Calculated properties

Crystal, Space group, Functional, Result
cubic SiH₄ (silicon tetrahydride), I-43m, HSE06+BSE, EB of the lowest-lying direct exciton 1.936 eV; energy of the lowest optically active exciton 6.406 eV; index of refraction at 589 nm (excitons included) 1.717
monoclinic La₂Au₂In₃, C2/m, r2SCAN, occupation n_5d per La atom 2.2; La 5d-band center vs. EF (occupied states) -2.11 eV; occupation n_4f per La atom 0.2; La 4f-band center vs. EF (occupied states) -1.69 eV; occupation n_5d per Au atom 9.5; Au 5d-band center vs. EF (occupied states) -4.90 eV
tetragonal YNiIrGe₂, P4/nmm, r2SCAN, N_4d(EF) of Y in states/(eV·Y atom) 0.49; N_3d(EF) of Ni in states/(eV·Ni atom) 0.36; N_5d(EF) of Ir in states/(eV·Ir atom) 0.28; N_4s(EF) of Ge in states/(eV·Ge atom) 0.036; N_4p(EF) of Ge in states/(eV·Ge atom) 0.20
NiRhSe6, P-1, r2SCAN, elastic constant C44 12.3 GPa; elastic constant C55 22.3 GPa; elastic constant C66 49.2 GPa; elastic constant C14 -0.5 GPa; elastic constant C15 -9.7 GPa; elastic constant C16 -1.0 GPa